DFT results

According to r²SCAN+U, SrNi2F8 [No. 5] has an isochoric specific heat capacity (298 K) of 0.630 kJ/(kg K).
At the r²SCAN+U level, Rb2V3O8 [P4bm] shows an isochoric specific heat capacity (298 K) of 0.542 kJ/(kg K).
According to r2SCAN, YMgAlS4 [Imma] has an isochoric specific heat capacity (298 K) of 0.579 kJ/(kg K).
At the r²SCAN+rVV10 level, molybdomenite (PbSeO3) shows an isochoric specific heat capacity (298 K) of 0.302 kJ/(kg K).
At the r2SCAN level, AgAsF6 [R-3] shows an isochoric specific heat capacity (298 K) of 0.535 kJ/(kg K).
According to r2SCAN, Y2ScAlO6 [P21/c] has an isochoric specific heat capacity (298 K) of 0.545 kJ/(kg K).
According to r²SCAN+U, SrMo3O6(PO4)2 [No. 11] has an isochoric specific heat capacity (298 K) of 0.518 kJ/(kg K).
According to r2SCAN, Al2TiO5 [Cmc21] has an isochoric specific heat capacity (298 K) of 0.743 kJ/(kg K).
At the r²SCAN+U level, ZnScCrO4 [No. 74] shows an isochoric specific heat capacity (298 K) of 0.578 kJ/(kg K).
At the r2SCAN level, eulytite (Bi4Si3O12) shows an isochoric specific heat capacity (298 K) of 0.308 kJ/(kg K).
According to r2SCAN, YHSe [No. 187] has an isochoric specific heat capacity (298 K) of 0.311 kJ/(kg K).
According to r2SCAN, ilmenite-type LiTaO3 has an isochoric specific heat capacity (298 K) of 0.400 kJ/(kg K).
At the r²SCAN+U+rVV10 level, Cs2MoCl6 [No. 225] shows an isochoric specific heat capacity (298 K) of 0.370 kJ/(kg K).
According to r²SCAN+U, InCr2F6 [No. 5] has an isochoric specific heat capacity (298 K) of 0.575 kJ/(kg K).
At the r2SCAN level, Zr2Pt2GaBi [No. 122] shows an isochoric specific heat capacity (298 K) of 0.168 kJ/(kg K).
According to r2SCAN, olivine-type NaTmGeO4 has an isochoric specific heat capacity (298 K) of 0.410 kJ/(kg K).
At the r2SCAN level, Bi3In5S12 [No. 12] shows an isochoric specific heat capacity (298 K) of 0.293 kJ/(kg K).
According to r²SCAN+rVV10, Sn3Se2S2 [C2/m] has an isochoric specific heat capacity (298 K) of 0.288 kJ/(kg K).
At the r2SCAN level, Sr3Cu2O5 [Immm] shows an isochoric specific heat capacity (298 K) of 0.455 kJ/(kg K).
At the r2SCAN level, LiSrP [No. 194] shows an isochoric specific heat capacity (298 K) of 0.532 kJ/(kg K).
According to r2SCAN, SrLu2O4 [No. 63] has an isochoric specific heat capacity (298 K) of 0.291 kJ/(kg K).
According to r²SCAN+rVV10, BiTeI [No. 156] has an isochoric specific heat capacity (298 K) of 0.159 kJ/(kg K).
At the r²SCAN+U level, BaCaCo2F8 [No. 2] shows an isochoric specific heat capacity (298 K) of 0.589 kJ/(kg K).
At the r2SCAN level, RbPdF3 [No. 221] shows an isochoric specific heat capacity (298 K) of 0.457 kJ/(kg K).